{"compound": "Mg₃Al₃N₅", "space_group": "P1, triclinic", "system": "start: r²SCAN", "method": "derived from DFT (r2SCAN)", "Eg (r2SCAN starting point of G0W0) [eV]": 2.92}